* tetragonal lanthanum platinum germanide (La8PtGe5) in I-4: DFT-r2SCAN (remark: metallic, and in good metals electrons carry most of the heat) K/μ 2.08, longitudinal wave velocity 3.56 km s⁻¹, shear wave velocity 1.93 km s⁻¹, average acoustic velocity 2.15 km s⁻¹, T_Debye 208 K, minimum lattice thermal conductivity 0.43 W m⁻¹ K⁻¹
* monoclinic Ba12GaSi3S20 in Pm: r2SCAN+rVV10 K/μ 1.91, longitudinal wave velocity 4.31 km s⁻¹, shear wave velocity 2.39 km s⁻¹, average acoustic velocity 2.66 km s⁻¹, T_Debye 265 K, minimum lattice thermal conductivity 0.56 W m⁻¹ K⁻¹
* monoclinic La8CuSn2 intermetallic in C2/m: DFT-r2SCAN (remark: metallic, and in good metals electrons carry most of the heat) K/μ 2.75, longitudinal wave velocity 2.79 km s⁻¹, shear wave velocity 1.38 km s⁻¹, average acoustic velocity 1.55 km s⁻¹, T_Debye 145 K, minimum lattice thermal conductivity 0.30 W m⁻¹ K⁻¹
* trigonal Y3SbAs2 in P-3m1: r2SCAN+rVV10 (remark: metallic, and in good metals electrons carry most of the heat) K/μ 1.52, longitudinal wave velocity 5.03 km s⁻¹, shear wave velocity 2.98 km s⁻¹, average acoustic velocity 3.30 km s⁻¹, T_Debye 331 K, minimum lattice thermal conductivity 0.70 W m⁻¹ K⁻¹
* orthorhombic copper iron oxide (Cu2FeO4) in Imma: r2SCAN+U K/μ 2.76, longitudinal wave velocity 6.74 km s⁻¹, shear wave velocity 3.33 km s⁻¹, average acoustic velocity 3.74 km s⁻¹, T_Debye 513 K, minimum lattice thermal conductivity 1.6 W m⁻¹ K⁻¹
* hexagonal calcium yttrium palladium boride (CaYPd8B2) in P6/mmm: DFT-r2SCAN (remark: metallic, and in good metals electrons carry most of the heat) K/μ 2.65, longitudinal wave velocity 5.02 km s⁻¹, shear wave velocity 2.51 km s⁻¹, average acoustic velocity 2.82 km s⁻¹, T_Debye 334 K, minimum lattice thermal conductivity 0.89 W m⁻¹ K⁻¹
* trigonal nickel platinum iridium oxide (NiPtIrO6) in P-31c: r2SCAN+U K/μ 2.17, longitudinal wave velocity 5.18 km s⁻¹, shear wave velocity 2.77 km s⁻¹, average acoustic velocity 3.09 km s⁻¹, T_Debye 417 K, minimum lattice thermal conductivity 1.2 W m⁻¹ K⁻¹
* hexagonal RbFe(HPO3)2 in P63mc: r2SCAN+U K/μ 1.77, longitudinal wave velocity 5.32 km s⁻¹, shear wave velocity 3.02 km s⁻¹, average acoustic velocity 3.36 km s⁻¹, T_Debye 423 K, minimum lattice thermal conductivity 1.1 W m⁻¹ K⁻¹